DFT results

Q: What does r2SCAN+U give for Ba3Ni2OsO9 (space group R3m, no. 160)?
A: The conventional cell volume (hexagonal axes, 45 atoms) is 612.0 Å³ and the volume per atom is 13.60 Å³.

Task: estimate the HSE result for Cs2YBiS4 (space group P2/m, no. 10).
Answer: unit cell volume (8 atoms) 238.1 Å³

Task: estimate the GGA-PBE result for YMn6Sn6 (space group P6/mmm, no. 191).
Answer: volume of the unit cell 230.9 Å³ and number of atoms in the cell 13

Task: estimate the r2SCAN+rVV10 result for Ca3AlSb3 (space group Cmce, no. 64).
Answer: unit cell volume 1690 Å³, number of atoms in the cell 56 and volume per atom 30.17 Å³

Task: estimate the r²SCAN result for Ca4Cu8GaGeAs6 (space group I-42m, no. 121).
Answer: unit-cell volume 695.1 Å³ and number of formula units Z 2

Task: estimate the EAM (force field) result for L10 PdPt.
Answer: cell volume V 29.49 Å³ and number of atoms in the cell 2

Task: estimate the GFN1-xTB (tight binding) result for GeSi9 (space group I-4, no. 82).
Answer: unit cell volume 444.5 Å³ and number of formula units Z 2

Q: What does HSE give for NaAlTe2 (space group P-4m2)?
A: The unit cell volume is 136.7 Å³ and the number of atoms in the cell is 4.

Q: What does r²SCAN give for Y4InSe3 (space group I4/mmm)?
A: The unit cell volume (Z = 2) is 409.1 Å³.

Q: What does r2SCAN+rVV10 give for TlInBr4Cl2 (space group C2, no. 5)?
A: The volume of the conventional unit cell (Z = 2) is 485.0 Å³.

Task: estimate the HSE06+D3(BJ) result for Sb2S2Te (space group Cm).
Answer: unit-cell volume 251.5 Å³ and number of formula units Z 2

Task: estimate the r2SCAN+rVV10 result for Li2MgZnSb2 (space group P-4m2, no. 115).
Answer: unit cell volume (6 atoms) 135.4 Å³

Q: What does GGA-PBE give for LiCa2Al (space group Fm-3m, no. 225)?
A: The cell volume V is 438.9 Å³, the number of atoms in the cell is 16 and the volume per atom is 27.43 Å³.

Task: estimate the rVV10 result for CaSn2ZnO4 (space group P4mm, no. 99).
Answer: cell volume (Z = 1) 126.6 Å³ and volume per atom 15.82 Å³

Task: estimate the HISS result for Sr2S3 (space group P-1, no. 2).
Answer: cell volume V (5 atoms) 129.4 Å³

Q: What does GGA-PBEsol give for VNbCN (space group P3m1, no. 156)?
A: The unit-cell volume (4 atoms) is 38.54 Å³.

Q: What does r²SCAN give for IrRuO4 (space group P21/c)?
A: The unit cell volume is 115.7 Å³, the number of formula units Z is 2 and the volume per atom is 9.641 Å³.

Q: What does rigid-ion Morse (force field) give for Sr3Ti2ZrO9 (space group P-3m1)?
A: The volume of the conventional unit cell (15 atoms) is 191.9 Å³.

Q: What does r²SCAN give for MgAs2O6 (space group P-31m, no. 162)?
A: The volume of the unit cell (Z = 1) is 89.64 Å³.

Q: What does OFR2 give for RhNiMgIn (space group Pmmm, no. 47)?
A: The unit cell volume (4 atoms) is 59.25 Å³.

Task: estimate the LDA result for CaInZnSi2 (space group I-4m2, no. 119).
Answer: volume of the conventional unit cell (Z = 2) 199.4 Å³

Q: What does LDA give for TiW3N4 (space group P-6m2, no. 187)?
A: The unit cell volume is 77.81 Å³, the number of formula units Z is 1 and the volume per atom is 9.726 Å³.

Q: What does HSE give for RbGeIO6 (space group P312, no. 149)?
A: The volume of the unit cell is 141.5 Å³, the number of atoms in the cell is 9 and the volume per atom is 15.72 Å³.

Q: What does r2SCAN+rVV10 give for Ca(ClO4)2 (space group Fddd, no. 70)?
A: The unit cell volume (88 atoms) is 1022 Å³.